Calculated properties

1. NiCs4P2S8 in P-1, #2: r2SCAN+rVV10 m_e* 4.60 m_e
2. Al3ZnY3 in C2/m, #12: r2SCAN meta-GGA Y 4d orbital occupancy per atom 2.1, Y 4d-band center vs. E_F (occupied states) -1.53 eV, Zn 3d orbital occupancy per atom 9.9, Zn 3d-band center vs. E_F (occupied states) -7.35 eV, Al 3p orbital occupancy per atom 2.6, Al 3p-band center vs. E_F (occupied states) -1.92 eV
3. ordered SnS1.2Se0.8 in Cm, #8, Al at the Sn position (AlSn) (next to 6 S), 1 of 10 replaced: r2SCAN+D3(BJ) ΔE_sub -0.48 eV
4. aragonite-type NdBO3, (100) surface, BO3-terminated, with Nd beneath: r2SCAN meta-GGA (remark: 4f levels left out) occupied surface-state energy referenced to the valence band top 0.40 eV, depth of empty surface states below the conduction band minimum 0.40 eV, isotropic surface stress f (tensile positive) 0.9 N/m